According to AK13, Na2BeGeSb2 (#156) has a k at 193 nm of 1.887 and a directionally averaged long-wavelength refractive index of 2.889.